rhombohedral bismuth copper fluoride BiCuF₆ (space group R3̄) by hybrid DFT (HSE06) -> unit-cell volume (hexagonal axes) 392.4 Å³, number of formula units Z 3
CaMgRh3Si (space group R-3m) by DFT (r2SCAN) -> unit-cell volume (hexagonal axes, Z = 6) 581.4 Å³, volume per atom 16.15 Å³
monoclinic strontium zirconium oxide (space group C2/c) by hybrid DFT (HSE06) -> unit-cell volume 620.1 Å³, number of atoms in the cell 40
orthorhombic barium oxide Ba₃O (space group Cmme) by DFT (r2SCAN) -> unit-cell volume (Z = 4) 887.5 Å³
Y8AsPS4 (space group Amm2) by DFT-PBEsol -> unit-cell volume 625.9 Å³, number of atoms in the cell 28
cubic MnIr₇ intermetallic (space group Fm3̄m) by DFT (r2SCAN) -> unit-cell volume (Z = 4) 451.5 Å³
orthorhombic cobalt nickel boride CoNiB₂ (space group Amm2) by SevenNet-l3i5 (machine-learned potential) -> unit-cell volume (8 atoms) 63.39 Å³
rhombohedral TaTe₂H (space group R3m) by r2SCAN+rVV10 -> unit-cell volume (hexagonal axes, 12 atoms) 249.0 Å³